Computed values

Compound; Space group; Case; Method; Lattice thermal conductivity [W/(m K)]; Isotopically pure lattice thermal conductivity [W/(m K)]; Lattice thermal conductivity in 100 nm grains [W/(m K)]; Lattice thermal diffusivity [mm²/s]; Isochoric heat capacity [MJ/(m³ K)]; Heat capacity weighted anharmonic linewidth percent of frequency
AgCuZnSnTe4; No. 82; at T = 300 K; r2SCAN+rVV10; 3.4; 3.4; 1.8; 2.5; 1.35; 2.0